Simulation summary

amorphous Zr62Hf38 oxide was studied in r²SCAN+rVV10 (remark: a learned potential made the glass), where its density equals 6.997 g/cm³, its Young's modulus equals 140.708 GPa, its mean coordination of the cations equals 6.498, its mean bond length equals 2.120 Å and its formation energy equals -3.681 eV/atom.
rhombohedral TiMoSi6C8 (R3m) (under 10 GPa pressure) was studied in PET-OMat-S (machine-learned potential), where its volume equals 10.6 Å³ per atom.
A (11-20) slab of hexagonal Y4SnC2Bi (P-6m2) (7.2 Å thick film) was studied in DFT-HSE06, where its calculated band gap equals 0.00 eV.
Within DFT-r2SCAN, orthorhombic MgCoGa (Imma) is found to have a site moments (Mg) of -0.04 μB and a site moments (Co) of 1.52 μB.